DFT results

Formula, Space group, Functional, Net moment [μB/atom]
monoclinic ThI2Cl2, C2/c, r²SCAN+rVV10, 0.00